Simulation summary

crystal; space group; functional; remark; result
tetragonal KSnAsTe; P4/mbm, no. 127; r²SCAN+rVV10; -; cell volume V (16 atoms) 500.3 Å³
tetragonal CsPbBr3; I4/mcm, no. 140; PET-OMAD-S (machine-learned potential); -; "volume of the unit cell 781.7 Å³; number of atoms in the cell 20; volume per atom 39.09 Å³"
orthorhombic Sn3SiO8; Immm, no. 71; DFT-LDA; -; "cell volume 259.9 Å³; number of formula units Z 2"
K2CdF2Br2; P4/mmm; r²SCAN+D3(BJ); -; cell volume (Z = 1) 187.9 Å³
tetragonal MnNiSn4; P4/mmm, no. 123; PET-OMat-S (machine-learned potential); not the ground state; "volume of the unit cell 128.7 Å³; number of atoms in the cell 6"
SrAlSi; P4/nmm; GGA-PBEsol; -; "volume of the unit cell 138.6 Å³; number of atoms in the cell 6"
cubic Li5Nb4O8; F-43m, no. 216; SevenNet-l3i5 (machine-learned potential); doubtful: the cells may differ in a second way, such as a distortion that only some of them made, so their differences needn't come from the stated change; volume of the unit cell (Z = 4) 671.1 Å³
rhombohedral Nb2AlC; R-3m, no. 166; PET-MAD-S 1.6 (machine-learned potential); -; "unit cell volume (hexagonal axes) 175.1 Å³; number of atoms in the cell 12"
tetragonal NaBH4; P4_2/nmc, no. 137; GGA-PBEsol; doubtful; volume of the unit cell (Z = 2) 102.8 Å³
trigonal BiSbI6; P312, no. 149; PBE+D3(BJ); -; cell volume (Z = 1) 331.4 Å³
orthorhombic Li2LaRh; Cmcm, no. 63; PET-MAD-S 1.6 (machine-learned potential); -; "volume of the unit cell 333.4 Å³; number of atoms in the cell 16; volume per atom 20.84 Å³"
tetragonal Zr5BN4; I4/m, no. 87; r²SCAN; -; "unit-cell volume 250.8 Å³; number of formula units Z 2"
Ti2TaCo6Pt3; Pmm2; r²SCAN; -; unit cell volume (12 atoms) 151.9 Å³
orthorhombic MgCuGa; Amm2, no. 38; r²SCAN; -; "cell volume V (Z = 8) 371.8 Å³; volume per atom 15.49 Å³"
antiperovskite Na3SeH; -; OFR2; -; volume of the unit cell (5 atoms) 88.50 Å³
Sr-åkermanite (Sr2MgSi2O7); P-421m; HSE; -; "conventional cell volume (24 atoms) 333.7 Å³; volume per atom 13.90 Å³"
monoclinic FeRu2Co2Pt4; Cm, no. 8; PET-OMat-S (machine-learned potential); -; "conventional cell volume 248.9 Å³; number of atoms in the cell 18"
monoclinic Ca3MgTi2O8; P2_1/c, no. 14; r²SCAN; -; cell volume V (28 atoms) 389.2 Å³
hexagonal SrPt3Ga2; P6/mmm, no. 191; SCAN; -; "volume of the conventional unit cell 106.5 Å³; number of atoms in the cell 6"
tetragonal WNi8; I4/mmm, no. 139; BEEF-vdW; -; unit cell volume (18 atoms) 206.7 Å³
monoclinic OsRh7Ge4; Pm, no. 6; r²SCAN; -; "volume of the conventional unit cell 166.8 Å³; number of atoms in the cell 12"
tetragonal Co2ZnSi; P4/mmm, no. 123; r²SCAN; -; volume of the conventional unit cell (4 atoms) 43.56 Å³
orthorhombic SrMgH4; Cmc2_1, no. 36; HSE; -; cell volume V (Z = 4) 298.1 Å³
trigonal CdHgSSe; P3m1, no. 156; GGA-PBEsol; -; "cell volume 107.5 Å³; number of atoms in the cell 4"
LiBH2; Cm; r²SCAN; -; "unit-cell volume 123.8 Å³; number of formula units Z 4; volume per atom 7.740 Å³"
orthorhombic Ta3Ti; Cmmm, no. 65; PET-MAD-S 1.6 (machine-learned potential); -; "cell volume (8 atoms) 143.3 Å³; volume per atom 17.91 Å³"
orthorhombic PbO; Imm2, no. 44; MACE-MPA-0 (machine-learned potential); -; "unit cell volume (12 atoms) 270.1 Å³; volume per atom 22.50 Å³"
orthorhombic GeScBiTe4; Cccm, no. 66; PET-OMat-S (machine-learned potential); -; "volume of the conventional unit cell 894.7 Å³; number of atoms in the cell 28"
cubic CaMgSn; F-43m, no. 216; r²SCAN; -; "volume of the unit cell 363.1 Å³; number of formula units Z 4"
tetragonal Ta2Pt9Ni; P4/mmm, no. 123; HSE; doubtful; volume of the unit cell (Z = 1) 181.9 Å³
trigonal Hg2NiPd3S6; P-3m1, no. 164; r²SCAN+rVV10; -; unit cell volume (12 atoms) 215.5 Å³
RbAuSe; Cmcm; r²SCAN+D3(BJ)+SOC; -; "unit cell volume 377.2 Å³; number of formula units Z 4"